Computed values

formula, space group, theory, remark, top zone-centre optical mode [1/cm]
ordered Ta₀.₅Nb₀.₅As, Pc, PET-MAD-S 1.6 (machine-learned potential), without LO-TO splitting, 278